First-principles data

formula; symmetry; method; remark; result
SrPd2SnAs; Fmm2; PET-MAD-S 1.6 (machine-learned potential); -; "cell volume V 435.6 Å³; number of atoms in the cell 20"
HfWZr2Si4; Pmm2; DFT (PBEsol); -; "cell volume 134.4 Å³; number of atoms in the cell 8; volume per atom 16.79 Å³"
ScAl3; R-3m; MS-B86bl; -; "volume of the conventional unit cell (hexagonal axes) 631.3 Å³; number of formula units Z 9"
Cd2OS; I-42d; r2SCAN meta-GGA; -; unit cell volume (Z = 4) 324.2 Å³
GdP5; P21/m; r2SCAN meta-GGA; -; cell volume (Z = 2) 248.9 Å³
La2AgGa; P4/mmm; r2SCAN meta-GGA; -; cell volume V (Z = 1) 108.9 Å³
Ti4CN2; I4/mmm; DFT (PBE); -; volume of the conventional unit cell (Z = 2) 155.5 Å³
MnFe2Ni3; Pmmm; r2SCAN meta-GGA; doubtful: it relaxed to a cell whose proportions differ from the given one's by over 8%; "conventional cell volume 69.96 Å³; number of atoms in the cell 6"